Calculated properties

Compound & Symmetry & Method & Result \\
\hline
lanthanum iodide & R3̄, rhombohedral & r2SCAN+D3(BJ) & volume of the unit cell (hexagonal axes) 1156 Å³; number of formula units Z 6 \\
orthorhombic Cu2GeSe3 & Imm2 & PET-OMat-S (machine-learned potential) & unit cell volume 267.8 Å³; number of atoms in the cell 12; volume per atom 22.32 Å³ \\
CoFeGa₂Mo₂V₂ & P4̄m2, tetragonal & PET-OMat-S (machine-learned potential) & volume of the conventional unit cell 108.6 Å³; number of formula units Z 1; volume per atom 13.58 Å³ \\
Zn5SSe3Te & R3m & PET-OMAD-S (machine-learned potential) & volume of the conventional unit cell (hexagonal axes) 558.9 Å³; number of formula units Z 3 \\